Simulation summary

Within PET-OMat-S (machine-learned potential), GeSi5C6 [P-4m2] is found to have an E<sub>form</sub> of -0.15 eV atom⁻¹.
Cs<sub>2</sub>Cd<sub>6</sub>S<sub>7</sub> [P4<sub>2</sub>nm, #102] was studied in r2SCAN+rVV10, where its E<sub>form</sub> equals -0.94 eV atom⁻¹.
AgCuAu<sub>2</sub>Sn<sub>2</sub> [Immm, #71] was studied in PET-OMat-S (machine-learned potential), where its E<sub>form</sub> equals -0.10 eV atom⁻¹.
SnPt<sub>2</sub>SeS<sub>2</sub> [C2/m, #12] was studied in vdW-DF2 (remark: doubtful: it includes the strain energy of another functional's geometry), where its E<sub>form</sub> equals -0.38 eV atom⁻¹.
SrPt<sub>3</sub>In<sub>6</sub> [P2<sub>1</sub>/m, #11] was studied in DFT-r2SCAN, where its E<sub>form</sub> equals -0.62 eV atom⁻¹.
Within DFT-HSE06, Co<sub>6</sub>Cu<sub>3</sub>AlIn<sub>2</sub> [C2/m, #12] (remark: doubtful: it includes the strain energy of another functional's geometry) is found to have an E<sub>form</sub> of -0.03 eV atom⁻¹.
La<sub>2</sub>NiAl<sub>4</sub>Ge<sub>2</sub> [I4/mmm, #139] was studied in PET-OMat-S (machine-learned potential), where its E<sub>form</sub> equals -0.63 eV atom⁻¹.
Within PBEsol+D3, K2AuH5 [I4mm] is found to have an E<sub>form</sub> of -0.25 eV atom⁻¹.
Within DFT-r2SCAN, Ta5Cr4Rh [P4/mmm] is found to have an E<sub>form</sub> of -0.06 eV atom⁻¹.
Within DFT-r2SCAN, ZrPtZn [P-62m] is found to have an E<sub>form</sub> of -0.90 eV atom⁻¹.
CsLa(SO<sub>4</sub>)<sub>2</sub> [P-3, #147] was studied in DFT-r2SCAN, where its E<sub>form</sub> equals -2.24 eV atom⁻¹.
Within r2SCAN+U, BaMnAlF<sub>7</sub> [C2/c, #15] is found to have an E<sub>form</sub> of -3.75 eV atom⁻¹.